r2SCAN+rVV10 predicts that BaAg2SbSe4 (I222) has a principal component of the electric field gradient at the silver site of -13.2 ×10²¹ V/m², an Ag quadrupolar asymmetry parameter η$_{Q}$ of 0.43, a principal component of the electric field gradient at the barium site of -2.17 ×10²¹ V/m², a Ba quadrupolar asymmetry parameter η$_{Q}$ of 0.74, a modulus of the barium nuclear quadrupole coupling e²Qq/h of 12.4 MHz and a highest NQR transition frequency for Ba of 6.74 MHz.

r2SCAN gives a H interstitial defect in Pd$_{4}$Na$_{3}$Ge$_{4}$ (No. 217) (remark: in a cell of 11 atoms) an E$_{bind}$ (single H interstitial) of -0.56 eV and an effective volume of one added hydrogen atom of 2.3 Å^3.

BLYP predicts that the (100) surface of tetragonal SFRO (film 11.0 angstroms in thickness) (remark: doubtful) has a net spin moment of 0.30 μ_B/atom.

r2SCAN+rVV10 with HSE06 band edges predicts that a hexagonal PbI$_{2}$(0001) [4H polytype]/tetragonal CuInS$_{2}$(110) heterostructure has an E$_{v}$(PbI$_{2}$) - E$_{v}$(CuInS$_{2}$) of -1.12 eV and an E$_{c}$(PbI$_{2}$) - E$_{c}$(CuInS$_{2}$) of -0.105 eV.

r2SCAN gives NiPdPtAu (P4mm) a distance between the nearest nickel and platinum atoms of 2.56 Å, a distance between the nearest nickel and palladium atoms of 2.58 Å and a minimum Au–Au interatomic distance of 2.80 Å.

r2SCAN gives Tb2CoGa8 (P4/mmm, no. 123) a DOS at the Fermi level of 0.32 per eV per atom.

r2SCAN+rVV10 gives Ag$_{2}$TlSbCl$_{6}$ (No. 148) an E_above_hull of 66 meV per atom, an E$_{coh}$ per atom of 2.83 eV per atom, a calculated density of 4.49 g/cm^3 and a formation energy E$_{f}$ calculated with spin–orbit coupling (SOC) of -0.871 eV per atom.

r2SCAN predicts that In3Bi2 (P-3m1) (on the lattice of In3Sb2) has a softest optical mode frequency at q = 0 (negative if unstable) of 42.89 cm⁻¹.

PBEsol gives NaLiTiCrSe4 (P2) (2 + 2 superlattice) a net spin moment of 0.49 μ_B/atom.

r2SCAN+U gives MnPO$_{4}$ (manganese(III) phosphate) (No. 2) an average manganese spin moment with its induced spin polarisation included of 4 Bohr magnetons.

r2SCAN+rVV10 predicts that Al$_{2}$Se$_{2}$S (No. 44) (at T = 600 K) has a median heat-carrier speed in the least thermally conductive direction of 1.7 km s⁻¹ and a median lifetime of heat-carrying phonons along the direction of lowest thermal conductivity of 14 ps.

r2SCAN shifted to the HSE06 gap + spin-orbit coupling predicts that Rb4PbMg3F12 (Im-3m) has a zero-frequency electronic refractive index of 1.52, an optical dielectric constant of 2.30, an index of refraction n for 589 nm light of 1.53, an Abbe number of 60, a direct absorption edge (α = 1 μm⁻¹) of 6.10 eV and a calculated absorption onset relative to the band gap of 0.00 eV.

PBEsol gives SnAuCu$_{2}$ (No. 123) a volume of 15.4 Å^3/atom.

PBEsol gives Ti2SiSn (I-4m2) (on the lattice of Ti2AlSn) a softest optical mode frequency at q = 0 (negative if unstable) of 121.4 cm⁻¹, a phonon-limited basal-plane resistivity at 300 K of 50.86 μΩ·cm, a phonon-limited electrical resistivity ρ$_{c}$ at 300 K of 40.04 μΩ·cm, an electron-phonon coupling strength λ of 0.549 and an electron mean free path λ (300 K) of 3.131 nm.

r2SCAN gives PtRhMoTa (No. 47) a CIE 1976 lightness of 83, an a* value of -3, a CIE b* of 1 and a metric chroma C*$_{ab}$ of 3.

r2SCAN+U predicts that BaMo$_{2}$O$_{16}$P$_{4}$ (No. 14) (at T = 300 K) has a median v$_{g}$ (heat carriers) of 1.9 km s⁻¹.

r2SCAN gives Zr(CO$_{3}$)(OH)$_{2}$ (No. 4) a K$_{0}$ of 90 GPa.

PBEsol predicts that Au$_{2}$BaGe$_{2}$ (No. 139) has a ΔE$_{f}$ of -0.54 eV per atom.

r2SCAN+rVV10 gives C$_{6}$H$_{8}$N$_{2}$O$_{2}$ (No. 14) a distance between the nearest carbon and hydrogen atoms of 1.08 Å, a distance between the nearest oxygen and nitrogen atoms of 1.29 Å and a distance between the nearest carbon and nitrogen atoms of 1.36 Å.

LAK predicts that NaRb$_{5}$SOTe (No. 99) has a volume of 42.5 Å^3/atom.

HSE12 gives Ag$_{4}$Ni (No. 71) a mean density of states in a window of roughly ±0.2 eV centred on E$_{F}$ of 0.259 states/eV per atom.

r2SCAN+U predicts that NiK$_{2}$F$_{5}$ (No. 123) has a net spin moment of 0.00 μ_B/atom.

r2SCAN predicts that Al$_{3}$Mn$_{5}$ (No. 229) has a softest optical mode frequency at q = 0 (negative if unstable) of 49.37 cm⁻¹.

r2SCAN gives PtRh$_{3}$B (No. 12) a resistivity–mean free path product along the worst axis of 10.2 ×10⁻¹⁶ Ω m² and a spin polarization of the current of 5 %.

HSE06 gives the (110) surface of SnAuPd$_{4}$ (No. 12) (film 14.2 angstroms in thickness) a calculated band gap of 0.00 eV.

r2SCAN+rVV10 predicts that C$_{4}$H$_{5}$F$_{2}$NO$_{2}$ (No. 14) has a principal component of the electric field gradient at the nitrogen site of -8.82 ×10²¹ V/m², a N quadrupolar asymmetry parameter η$_{Q}$ of 0.38, a modulus of the nitrogen nuclear quadrupole coupling e²Qq/h of 4.36 MHz and a highest NQR transition frequency for N of 3.69 MHz.

r2SCAN+rVV10 predicts that Ce4N2Te2Se (C2/m) has a resistivity–mean free path product along the worst axis of 239 ×10⁻¹⁶ Ω m² and a spin polarization of the current of -6 %.

PBEsol gives ScTiAg (P4/nmm) a calculated band gap of 0.00 eV.

r2SCAN + spin-orbit coupling gives holes in ZnInAsSe (R3m) (remark: The undoped crystal's own electrons and holes change the coefficient by 10 μV/K or more up to 10¹⁹ per cm³ at 900 K, and the second set's often at heavier doping and lower temperature too. Those values hang on the gap, and on giving electrons and holes the same relaxation time. r2SCAN usually makes a gap too narrow. HSE06 gives these bands a gap of 0.90 eV) a Seebeck coefficient at 300 K and a carrier concentration of 1e+18 cm⁻³ of 357 μV/K, a Seebeck coefficient at 300 K and a carrier concentration of 1e+19 cm⁻³ of 183 μV/K, a Seebeck coefficient at 300 K and a carrier concentration of 1e+20 cm⁻³ of 88 μV/K and a Seebeck coefficient at 300 K and a carrier concentration of 1e+21 cm⁻³ of 33 μV/K.

HSE06 predicts that a vacant S site paired with a Cl substitutional on S in 2H-tungsten disulfide (No. 194) has an E$_{b}$ (positive means attraction) for $\mathrm{Cl_{S}}$[+1] + $\mathrm{Va_{S}}$[0] → ($\mathrm{Cl_{S}}$–$\mathrm{Va_{S}}$)[+1] of 0.05 eV, an E$_{b}$ (positive means attraction) for $\mathrm{Cl_{S}}$[+1] + $\mathrm{Va_{S}}$[-1] → ($\mathrm{Cl_{S}}$–$\mathrm{Va_{S}}$)[0] of 0.65 eV and an E$_{b}$ (positive means attraction) for $\mathrm{Cl_{S}}$[0] + $\mathrm{Va_{S}}$[-1] → ($\mathrm{Cl_{S}}$–$\mathrm{Va_{S}}$)[-1] of 0.56 eV.

DD-RSH-CAM with spin-orbit coupling gives ordered CdSe$_{0.25}$S$_{0.75}$ (No. 31) a calculated excess of the smallest direct bandgap over the fundamental bandgap at the DD-RSH-CAM level of 0.00 eV.

r2SCAN gives NiMnLaGe$_{2}$ (No. 119) a principal component of the electric field gradient at the germanium site of 10.2 ×10²¹ V/m², a Ge quadrupolar asymmetry parameter η$_{Q}$ of 0.59, a modulus of the germanium nuclear quadrupole coupling e²Qq/h of 48.3 MHz and a highest NQR transition frequency for Ge of 7.82 MHz.